Cu2LiS3SeV (Cm); GGA-PBEsol (remark: doubtful); εs: 6.7